Within r²SCAN+rVV10, orthorhombic K2NiVS4 [Fddd] is found to have a shortest V–S distance of 2.17 Å, a shortest Ni–S distance of 2.22 Å and a shortest K–S distance of 3.28 Å.
Within r²SCAN, BaAgGa11 [C2/m] is found to have a shortest Ag–Ga distance of 2.65 Å, a nearest-neighbour Ga–Ga distance of 2.65 Å and a shortest Ba–Ga distance of 3.44 Å.
monoclinic K3Cr2UTe6 [C2/m] was studied in r²SCAN+rVV10, where its shortest Cr–Te distance equals 2.84 Å, its shortest U–Te distance equals 3.08 Å and its shortest K–Te distance equals 3.35 Å.
tetragonal ZrV2Al4 [I4/mmm] was studied in r²SCAN, where its nearest-neighbour V–V distance equals 2.59 Å, its nearest-neighbour Al–Al distance equals 2.60 Å and its shortest Zr–Al distance equals 2.82 Å.